Simulation summary

We ran DFT-r2SCAN on La6AgGa5 [Immm] and found that its interband contribution to ε_2 at 3 eV is 10 and its interband contribution to ε_2 at 5 eV is 7.3.
We ran PBEsol+DMFT on A15 Mo3Ir and found that its maximum long-time d-shell magnetic moment in the paramagnetic phase is 0.153 μB, its largest equal-time local magnetic moment of any d shell is 1.768 μB and its quasiparticle mass renormalization is 1.111.
We ran DFT-r2SCAN on MgO [Pm-3m] and found that its Fröhlich polaron constant α of conduction electrons is 2.10, its electron-polaron binding energy E_b is 168 meV, its polaron effective mass m*_p (electron) is 0.47 m0, its Fröhlich polaron coupling constant for holes is 4.61, its stabilisation energy of the hole polaron is 384 meV and its mean longitudinal optical phonon energy is 78 meV.
When AgMnIn2Se4 [Fmm2] is calculated with r2SCAN+rVV10, the elastic modulus c44 is 17.5 GPa, the elastic modulus c55 is 16.0 GPa and the elastic modulus c66 is 9.8 GPa.
When TaW5 [C2/m] is calculated with DFT-r2SCAN, the (ρλ)_max (worst transport axis) is 12.0 ×10⁻¹⁶ Ω m².
We ran DFT-r2SCAN on LiRh2Si2 [P4/mbm] and found that its SC gap is 0.023 meV, its London magnetic penetration depth is 54 nm, its SC coherence length (ξ) is 4400 nm, its Sommerfeld constant γ including the electron-phonon factor (1 + λ) is 3.5 mJ/(K² mol of formula units), its N(E_F) for both spins is 0.22 per eV per atom and its unscreened plasma energy ħω_pl is 4.3 eV.
We ran DFT-HSE06 on Cd3HgTl4Cl4 [I-42m] (-1.2% equibiaxial strain in (001)) and found that its average volume per atom is 31.0 Å³ per atom.
When Hf2S (0001) [P6_3/mmc]/GeO2 (100) [P4_2/mnm] is calculated with r2SCAN+rVV10 with HSE06 band edges (remark: this method failed a lab check: a barrier's change between two metals on one substrate), the n-type Schottky barrier is -0.185 eV and the p-type Schottky barrier is 3.93 eV.
We ran DFT-r2SCAN on HfRhNiZn (100) [I-4m2] (6.0-Å-thick slab) and found that its computed band-gap energy is 0.00 eV.
When Gd3NbO7 [Pc] is calculated with DFT-r2SCAN, the crystallographic density D_x is 7.26 g cm⁻³.
We ran r2SCAN+rVV10 on Cs3K2AuBi2 [R-3m] and found that its conduction-band effective mass is 0.19 m0.
When P-31c Ti6O(0001) on F-43m AlSb(111)A, fit 2 is calculated with r2SCAN+rVV10 with HSE06 band edges (remark: this method failed a lab check: a barrier's change between two metals on one substrate), the n-type Schottky barrier is 0.892 eV and the p-type Schottky barrier is 0.662 eV.
When UPt2Si2 [P4/nmm] is calculated with DFT-r2SCAN, the Drude plasma energy ħΩ_p is 3.04 eV, the v_F,rms is 3.64 ×10⁵ m/s, the λ × ρ_0 is 21.0 ×10⁻¹⁶ Ω m², the ħω_p,min is 2.18 eV, the maximum plasma frequency is 3.39 eV and the ρ × λ (best axis) is 17.9 ×10⁻¹⁶ Ω m².
When PtSc6S4 [Cmcm] is calculated with DFT-r2SCAN, the average Bader volume of Pt is 36.8 Å^3, the average Bader volume of Sc is 11.8 Å^3 and the average Bader volume of S is 24.5 Å^3.
We ran DFT-HSE06 on NaCoNiAs2 [I-4m2] and found that its computed band-gap energy is 0.00 eV.
We ran DFT-r2SCAN on Sc2Pt4GaAl [Amm2] and found that its interband contribution to ε_2 at 3 eV is 11 and its interband contribution to ε_2 at 5 eV is 10.
We ran r2SCAN+rVV10 on CdTe [Pa-3] and found that its crystallographic density D_x is 6.34 g cm⁻³, its energy above the convex hull of competing phases is 58 meV per atom and its cohesive energy per atom is 2.36 eV/atom. In the lab, CdTe (F-43m) shows a density of 5.9 g/cm³ (298 K). In the lab, CdTe (β, F-43m) shows a cohesive energy of 2.08 eV per atom (298 K).
We ran DFT-r2SCAN on Sr3Pt7Si2 [R-3m] and found that its elastic modulus c11 is 202 GPa, its elastic modulus c12 is 77.1 GPa, its elastic modulus c13 is 90.6 GPa, its elastic modulus c33 is 226 GPa, its elastic modulus c44 is 48.7 GPa and its elastic modulus c14 is 11.5 GPa.
We ran DFT-r2SCAN on Mg2MnPd4Sb [R-3m] and found that its Mn spin moment magnitude (with SOC) is 4.25 μB.
We ran r2SCAN with spin–orbit coupling on p-type transport in Cu2ZnSnTeSe3 [Cm] (remark: The undoped crystal's own electrons and holes change the coefficient by 10 μV/K or more up to 10¹⁹ per cm³ at 300 K, up to 10²⁰ at 600 K and up to 10²⁰ at 900 K, and the second set's often at heavier doping and lower temperature too. Those values, of which some even have their sign reversed, hang on the overlap, and on giving electrons and holes the same relaxation time. r2SCAN can close a real gap. HSE06 gives these bands a gap of 0.48 eV) and found that its (S²σ/τ)_max at T = 300 K subject to abs(S) ≥ 100 μV/K is 5.3 ×10¹⁰ W/(m K² s).
We ran DFT-r2SCAN on Hf3NiCu2Al3 [P-62m] and found that its unscreened Drude ħω_p is 2.70 eV, its minimum unscreened plasma energy over polarizations is 1.85 eV, its energy of the lowest-lying plasmon is 16.19 eV, its solar absorptance α_s (opaque) is 44 %, its visible light transmittance of a 10 nm film is 22 % and its hyperbolic spectral bandwidth Δ(ħω) is 0.00 eV.
We ran r2SCAN+rVV10 with HSE06 band edges on antisite Cd on the Zn sublattice (CdZn) in CdZnSe2 [R3m] (growth conditions most conducive to defect formation) and found that its defect formation enthalpy with the Fermi energy at midgap is -0.10 eV.
When Hf2Pb2C [R-3m] is calculated with DFT (LDA), the formation enthalpy is -0.50 eV/atom.
When NbRhGa [P-62m] is calculated with DFT-r2SCAN, the (ρλ)_max (worst transport axis) is 31.2 ×10⁻¹⁶ Ω m².